DFT results

With DFT (PBEsol), we obtain for Mg2CdO3 [P-3m1] an entropy at 298.15 K of 114.30 J/(mol K). Calculations on CaO [P63/mmc] with DFT (PBEsol) yield an entropy at 298.15 K of 40.26 J/(mol K). When CaO (Fm-3m) is measured, the standard entropy is 39.75 J/(mol K). Calculations on SnSiGe2 [P-4m2] with DFT (PBEsol) yield an entropy at 298.15 K of 128.40 J/(mol K). With r2SCAN meta-GGA, we obtain for delafossite PdCoO2 [R-3m] an entropy at 298.15 K of 63.72 J/(mol K). Calculations on HfO2 [P42/nmc] (at 2.5 GPa) with PET-OMAD-S (machine-learned potential) yield an entropy at 298.15 K of 60.84 J/(mol K). When HfO2 (phase not stated) at ambient pressure is measured, the standard entropy is 59.3 J/(mol K) (298 K). With DFT (PBEsol), we obtain for IrPt [R-3m] an entropy at 298.15 K of 76.82 J/(mol K). Calculations on NbAl [P-6m2] with PET-OMAD-S (machine-learned potential) yield an entropy at 298.15 K of 57.04 J/(mol K). Calculations on Na3As [P63/mmc] with DFT (PBEsol) yield an entropy at 298.15 K of 157.80 J/(mol K). Measurements on Na3As (P63/mmc) find a standard entropy of 130 J/(mol K) (single crystal, 298.15 K).